Calculations on Mg on Dy's site in Dy2OS2 in Pnma (site 4c at 0.16 0.25 0.76) with r2SCAN with HSE06 band edges (remark: further charges may be stable) yield a ZPL position for electron capture by a center of charge 0 of 2.65 eV, a relaxation energy E_rel (electron capture, initial charge 0) of 0.87 eV, an avg. phonon energy (e⁻ capture at q = 0) of 32 meV, a lower limit on the Huang–Rhys factor for electron capture by a center of charge 0 of 27.2, a classical barrier height E_b for radiationless electron capture at defect charge 0 of 0.91 eV and a luminescence peak if a centre of charge 0 captures an electron radiatively of 1.78 eV.
With r2SCAN with HSE06 band edges, we obtain for a Li(Sr) center in Sr₂ZnO₃ in Pnma, No. 62 (Wyckoff 4c, x = 0.22, y = 0.25, z = 0.95) (remark: further charges may be stable) a ZPL position for electron capture by a center of charge 0 of 3.35 eV, a relaxation energy E_rel (electron capture, initial charge 0) of 0.82 eV, an avg. phonon energy (e⁻ capture at q = 0) of 50 meV, a lower limit on the Huang–Rhys factor for electron capture by a center of charge 0 of 16.5, a classical barrier height E_b for radiationless electron capture at defect charge 0 of 1.97 eV and a luminescence peak if a centre of charge 0 captures an electron radiatively of 2.54 eV.